First-principles data

a-Nb-Ta-O (cation ratio Nb:Ta = 51:49) by r2SCAN with HSE06's shift (remark: a learned potential made the glass) => calculated optical band gap Eg from the Tauc plot 4.235 eV, refractive index at a wavelength of 633 nm 2.153
amorphous titanium tantalum oxide (Ti0.89Ta0.11O2.055) by r2SCAN with HSE06's shift (remark: a learned potential made the glass) => calculated optical band gap Eg from the Tauc plot 4.091 eV, refractive index at a wavelength of 633 nm 2.397
a-Se-Si-As (21 at.% Si and 13 at.% As, balance Se) by r2SCAN with HSE06's shift (remark: a learned potential made the glass; this method failed a lab check: Tauc gap, between like materials) => calculated optical band gap Eg from the Tauc plot 2.155 eV
amorphous Hf41Al31Nb18Pb10 oxide by r2SCAN with HSE06's shift (remark: a learned potential made the glass) => calculated optical band gap Eg from the Tauc plot 4.336 eV, refractive index at a wavelength of 633 nm 2.057
amorphous silicon aluminum phosphorus oxide (Al/(Si+Al+P) = 0.3, P/(Si+Al+P) = 0.3) by r2SCAN with HSE06's shift (remark: a learned potential made the glass) => calculated optical band gap Eg from the Tauc plot 7.29 eV, refractive index at a wavelength of 633 nm 1.507
a-SiCaON (24.3 at.% Si, 14.9 at.% Ca, 55.3 at.% O and 5.5 at.% N) by r2SCAN with HSE06's shift (remark: a learned potential made the glass) => calculated optical band gap Eg from the Tauc plot 6.051 eV, refractive index at a wavelength of 633 nm 1.658
amorphous yttrium titanium silicon oxide (Ti/(Y+Ti+Si) = 0.23, Si/(Y+Ti+Si) = 0.11) by r2SCAN with HSE06's shift (remark: a learned potential made the glass) => calculated optical band gap Eg from the Tauc plot 4.585 eV, refractive index at a wavelength of 633 nm 2.012
amorphous hafnium lanthanum tantalum oxide (La/(Hf+La+Ta) = 0.39, Ta/(Hf+La+Ta) = 0.15) by r2SCAN with HSE06's shift (remark: a learned potential made the glass) => calculated optical band gap Eg from the Tauc plot 5.314 eV, refractive index at a wavelength of 633 nm 2.072
amorphous B62La24Si7Ti7 oxide by r2SCAN with HSE06's shift (remark: a learned potential made the glass) => calculated optical band gap Eg from the Tauc plot 4.584 eV, refractive index at a wavelength of 633 nm 1.742
amorphous tungsten titanium tellurium oxide (W/(W+Ti+Te) = 0.33, Ti/(W+Ti+Te) = 0.16) by r2SCAN with HSE06's shift (remark: a learned potential made the glass) => calculated optical band gap Eg from the Tauc plot 3.572 eV, refractive index at a wavelength of 633 nm 2.144
a-SiON (35.8 at.% Si, 49.4 at.% O and 14.8 at.% N) by r2SCAN with HSE06's shift (remark: a learned potential made the glass) => calculated optical band gap Eg from the Tauc plot 5.48 eV, refractive index at a wavelength of 633 nm 1.578
a-Se-Ge (17 at.% Ge, balance Se) by r2SCAN with HSE06's shift (remark: a learned potential made the glass; this method failed a lab check: Tauc gap, between like materials) => calculated optical band gap Eg from the Tauc plot 1.736 eV
amorphous tantalum titanium lutetium oxide (Ta0.79Ti0.11Lu0.1O2.345) by r2SCAN with HSE06's shift (remark: a learned potential made the glass) => calculated optical band gap Eg from the Tauc plot 4.555 eV, refractive index at a wavelength of 633 nm 2.136
amorphous germanium silicon zinc titanium oxide (Si/(Ge+Si+Zn+Ti) = 0.11, Zn/(Ge+Si+Zn+Ti) = 0.1, Ti/(Ge+Si+Zn+Ti) = 0.06) by r2SCAN with HSE06's shift (remark: a learned potential made the glass) => calculated optical band gap Eg from the Tauc plot 4.695 eV, refractive index at a wavelength of 633 nm 1.693
amorphous Sb30As22Se31Te17 by r2SCAN with HSE06's shift (remark: a learned potential made the glass; this method failed a lab check: Tauc gap, between like materials) => calculated optical band gap Eg from the Tauc plot 0.927 eV